Calculated properties

At the PBEsol+SOC level, Ru₂Ni₃ (space group C2/m, No. 12) (remark: another spin order may be lower) shows a magnetic moment of 1.00 μB per formula unit.
At the r²SCAN level, Mg2PdPt (space group I4/mmm) shows a magnetic moment of 0.00 μB per formula unit.
At the r²SCAN level, ScV₂Al₂₀ (space group Fd3̄m, No. 227) shows a magnetic moment of 0.00 μB per formula unit.
According to r²SCAN+rVV10, Sr₃NdO₄ (space group Pm3̄m, No. 221) (remark: 4f moments left out) has a magnetic moment of 0.00 μB per formula unit.
According to r²SCAN+rVV10, Hf₂FeRh (space group P4/mmm, No. 123) (remark: other calculations of this phase find no net moment) has a magnetic moment of 0.82 μB per formula unit.
According to r²SCAN+U, TaV₂O₆ (space group P1, No. 1) has a magnetic moment of 0.00 μB per formula unit.
According to HSEsol, Tl₉GaTi₃O₁₂ (space group P1, No. 1) has a magnetic moment of 0.00 μB per formula unit.
At the r²SCAN level, Fe₂SnGe (space group P3̄m1, No. 164) (remark: the magnetic order is undecided) shows a magnetic moment of 0.00 μB per formula unit.
According to GGA-PBE, Ce₂Al₂GeSi (space group Imm2, No. 44) (remark: another spin order may be lower) has a magnetic moment of 1.89 μB per formula unit.
At the r²SCAN level, NaPF₆ (space group P2₁/c, No. 14) shows a magnetic moment of 0.00 μB per formula unit.
At the r²SCAN+rVV10 level, CsPbBSe3 (space group P63/mmc) shows a magnetic moment of 0.00 μB per formula unit.
At the LDA level, Y4HfN5 (space group Immm) shows a magnetic moment of 0.00 μB per formula unit.
At the HSEsol level, Ca2SiSe4 (space group Fddd) shows a magnetic moment of 0.00 μB per formula unit.
According to GGA-PBE, L12 TiCo3 (space group Pm-3m) has a magnetic moment of 2.71 μB per formula unit.
According to r²SCAN+rVV10, orthorhombic perovskite SmFeO₃ (remark: in its own antiferromagnetic order; 4f moments left out) has a magnetic moment of 0.00 μB per formula unit.
At the r²SCAN+rVV10 level, Co₂Pt₃Ni (space group P3̄m1, No. 164) shows a magnetic moment of 5.70 μB per formula unit.